Computed values

- sodium manganese selenide (Na6MnSe4) [P63mc, No. 186]: r2SCAN+rVV10 sodium phonon band centre 150 1/cm, manganese phonon band centre 174 1/cm, selenium phonon band centre 115 1/cm
- BaB2C2 [I4/mcm, No. 140]: r²SCAN average phonon frequency ⟨ω⟩ 568 1/cm, Debye temperature Θ_D based on the mean phonon frequency ⟨ω⟩ 1089 K, maximum phonon gap 18 1/cm, zero-point vibrational energy (ZPVE) 105.6 meV per atom, specific isochoric heat capacity c_v at T = 298 K 0.390 J/(g K)
- barium palladium sulfide (BaPdS2) [Cmcm, No. 63]: r2SCAN+rVV10 barium phonon band centre 78 1/cm, palladium phonon band centre 147 1/cm, sulfur phonon band centre 231 1/cm
- copper titanium telluride (Cu4TiTe4) [I-42m, No. 121]: r²SCAN copper phonon band centre 127 1/cm, titanium phonon band centre 245 1/cm, tellurium phonon band centre 120 1/cm
- NbNiP [Pnma]: r²SCAN niobium phonon band centre 187 1/cm, nickel phonon band centre 195 1/cm, phosphorus phonon band centre 337 1/cm
- AgTiF5 [C2/c]: r²SCAN silver phonon band centre 81 1/cm, titanium phonon band centre 350 1/cm, fluorine phonon band centre 275 1/cm
- Al5P3S3 [Pmm2, No. 25]: r²SCAN aluminum phonon band centre 317 1/cm, phosphorus phonon band centre 312 1/cm, sulfur phonon band centre 250 1/cm
- Sr2MgMoO6 [I4/m]: r²SCAN strontium phonon band centre 124 1/cm, magnesium phonon band centre 347 1/cm, molybdenum phonon band centre 274 1/cm, oxygen phonon band centre 411 1/cm
- BaY3(BO3)4 [R32, No. 155]: r²SCAN average phonon frequency ⟨ω⟩ 466 1/cm, Debye temperature Θ_D based on the mean phonon frequency ⟨ω⟩ 894 K, maximum phonon gap 224 1/cm, zero-point vibrational energy (ZPVE) 86.7 meV per atom, specific isochoric heat capacity c_v at T = 298 K 0.531 J/(g K)
- ordered Mn2Ga0.5Al0.5 [P-1, No. 2]: r²SCAN manganese phonon band centre 172 1/cm, gallium phonon band centre 153 1/cm, aluminum phonon band centre 265 1/cm
- gold indium selenide (AuInSe2) [P42/m, No. 84]: r2SCAN+rVV10 gold phonon band centre 72 1/cm, indium phonon band centre 115 1/cm, selenium phonon band centre 152 1/cm
- BaMgTe2O7 [Ama2]: r²SCAN barium phonon band centre 96 1/cm, magnesium phonon band centre 336 1/cm, tellurium phonon band centre 217 1/cm, oxygen phonon band centre 438 1/cm
- Na3PtH4 [Cmcm]: r²SCAN sodium phonon band centre 146 1/cm, platinum phonon band centre 84 1/cm, hydrogen phonon band centre 1028 1/cm
- K3Eu(PO4)2 [P21/m, No. 11]: r²SCAN potassium phonon band centre 138 1/cm, europium phonon band centre 129 1/cm, phosphorus phonon band centre 633 1/cm, oxygen phonon band centre 470 1/cm
- titanium fluoride (TiF4) [C2/c, No. 15]: r2SCAN+rVV10 titanium phonon band centre 352 1/cm, fluorine phonon band centre 319 1/cm
- zinc palladium platinum oxide (ZnPdPt2O6) [Cmmm, No. 65]: r²SCAN zinc phonon band centre 137 1/cm, palladium phonon band centre 222 1/cm, platinum phonon band centre 204 1/cm, oxygen phonon band centre 525 1/cm
- Y5Ni2Bi intermetallic [I4/mcm, No. 140]: r²SCAN yttrium phonon band centre 111 1/cm, nickel phonon band centre 120 1/cm, bismuth phonon band centre 77 1/cm
- RbCeTe2 [R-3m]: r2SCAN+rVV10 rubidium phonon band centre 74 1/cm, cerium phonon band centre 101 1/cm, tellurium phonon band centre 88 1/cm
- Zn2NiSeO6 [C2/c, No. 15]: r2SCAN+U zinc phonon band centre 189 1/cm, nickel phonon band centre 239 1/cm, selenium phonon band centre 324 1/cm, oxygen phonon band centre 479 1/cm
- bismuth tin selenide (Bi2Sn4Se7) [C2/m, No. 12]: r2SCAN+rVV10 bismuth phonon band centre 65 1/cm, tin phonon band centre 81 1/cm, selenium phonon band centre 104 1/cm
- CaNiP2O7 [P-1, No. 2]: r2SCAN+U calcium phonon band centre 201 1/cm, nickel phonon band centre 199 1/cm, phosphorus phonon band centre 648 1/cm, oxygen phonon band centre 525 1/cm
- zircon-type EuCrO4: r²SCAN europium phonon band centre 110 1/cm, chromium phonon band centre 430 1/cm, oxygen phonon band centre 403 1/cm
- barium titanium ruthenium oxide (Ba10TiRu4O20) [Fmm2, No. 42]: r²SCAN barium phonon band centre 109 1/cm, titanium phonon band centre 290 1/cm, ruthenium phonon band centre 236 1/cm, oxygen phonon band centre 341 1/cm
- CsVOF3 [Pbam]: r2SCAN+U cesium phonon band centre 61 1/cm, vanadium phonon band centre 348 1/cm, oxygen phonon band centre 404 1/cm, fluorine phonon band centre 289 1/cm